r2SCAN predicts that ZnSnF6 [R-3] has a vibrational entropy S_vib at T = 50 K of 16.8 J/(mol K), a vibrational entropy S_vib at T = 100 K of 57.6 J/(mol K), a vibrational entropy S_vib at T = 200 K of 136.8 J/(mol K), a vibrational entropy S_vib at T = 298 K of 198.4 J/(mol K), a vibrational entropy S_vib at T = 600 K of 324.8 J/(mol K) and a vibrational entropy S_vib at T = 1000 K of 423.2 J/(mol K).